Computed values

Calculations on CoPt₄Ni₃ (space group P4mm) with PBE yield a unit cell volume (Z = 1) of 107.7 Å³.